[MACE-MPA-0 (machine-learned potential)] Ga7AlN2As6 in R3m: cell volume V (hexagonal axes) = 978.7 Å³, number of atoms in the cell = 48
[rev-vdW-DF2] SbOF3 in P-1: cell volume V (Z = 2) = 138.8 Å³
[HSE06] scheelite lutetium orthovanadate: cell volume V = 274.8 Å³, number of formula units Z = 4
[r2SCAN] vacancy-ordered double perovskite Cs2PtCl6 in Fm-3m: cell volume V (36 atoms) = 1105 Å³, volume per atom = 30.69 Å³
[r2SCAN+U] Sr13Mn8O30 in P-1: cell volume V = 688.0 Å³, number of formula units Z = 1
[r2SCAN+rVV10] MgHfZn in P4/nmm: cell volume V (Z = 2) = 113.6 Å³, volume per atom = 18.94 Å³
[r2SCAN+SOC] Nb5Mo in P-3m1: cell volume V (6 atoms) = 105.3 Å³, volume per atom = 17.54 Å³
[HSE06] BaGd2O3 in C2/m: cell volume V = 195.9 Å³, number of formula units Z = 2
[r2SCAN+rVV10] WIn3Al8Sb12 in P1: cell volume V (Z = 1) = 732.2 Å³
[r2SCAN+rVV10] ScRu2Sb in Fm-3m: cell volume V (16 atoms) = 253.1 Å³, volume per atom = 15.82 Å³
[MACE-MPA-0 (machine-learned potential)] ZrIr8 in I4/mmm: cell volume V (Z = 2) = 270.1 Å³
[PET-OMAD-S (machine-learned potential)] In3Al2As5 in I-4m2: cell volume V = 519.6 Å³, number of formula units Z = 2, volume per atom = 25.98 Å³
[PBE] tantalum nitride in P6_3mc: cell volume V (4 atoms) = 51.96 Å³
[PBE+D3(BJ)] ScNbSe4 in P-6m2: cell volume V (Z = 1) = 133.4 Å³
[PBE] Cs4V2Ga7 in R-3m: cell volume V (hexagonal axes) = 1204 Å³, number of atoms in the cell = 39
[r2SCAN] Li3LaSb2 in P-3m1: cell volume V = 139.4 Å³, number of atoms in the cell = 6, volume per atom = 23.24 Å³